Computed values

Crystal, Space group, System, Theory, Remark, Formation energy [eV per atom], experiment
Ti7Sn3H2, Cmmm, -, DFT-r2SCAN, -, -0.43, -
Ca₂Ga₁.₇₈₆Al₀.₂₁₄O₅, Ima2, disordered solid solution, DFT-r2SCAN, -, -2.71, -
SiSSe, I-4m2, -, r²SCAN+D3(BJ), -, -0.59, -
Ti4V2Ga3, C2/m, -, DFT-r2SCAN, -, -0.33, -
Na2ZnSiO4, Pc, -, r²SCAN+rVV10, -, -2.37, -
gupeiite (triiron silicide), -, -, r²SCAN+D3, -, -0.24, formation enthalpy -93.8 kJ/mol (298 K)
MgGa₂GeN₄, I-42m, -, DFT-r2SCAN, -, -0.67, -
La4MgAgZn2, R-3m, -, DFT-r2SCAN, -, -0.25, -
Ba₂PtSi, Cmcm, -, DFT-r2SCAN, -, -0.69, -
Ru₂Pd₈Ga, C2/m, -, BEEF-vdW, doubtful: it includes the strain energy of another functional's geometry, -0.02, -
Mg₂Rh₅Ge, Pbam, -, DFT-r2SCAN, -, -0.42, -
MgZr₂Ag, P4mm, -, DFT-r2SCAN, -, -0.10, -